lutetium disilicate in C2/m, #12 was studied in DFT-HSE06, where its E_form equals -3.40 eV/atom.

Within OFR2, C18H10O4 in P-1 (remark: doubtful: it includes the strain energy of another functional's geometry) is found to have an E_form of -0.18 eV/atom.

AgLaSe3Sr in C2/m, #12 was studied in DFT-r2SCAN, where its E_form equals -1.79 eV/atom.

Within DFT-HSE06, InNi6Sc3Zn2 in Immm, #71 is found to have an E_form of -0.44 eV/atom.

Within DFT-HSE06, La2Mg2O12SbSr2Ta in P21, #4 is found to have an E_form of -2.95 eV/atom.

GeTeO5 in P21/c was studied in DFT-r2SCAN, where its E_form equals -1.20 eV/atom.

Within r2SCAN+rVV10, C4H11NO6P2 in P-1, #2 is found to have an E_form of -0.89 eV/atom.

Within DFT-r2SCAN, Cd3HgSTe3 in R3m (remark: doubtful: it includes the strain energy of another functional's geometry) is found to have an E_form of -0.33 eV/atom.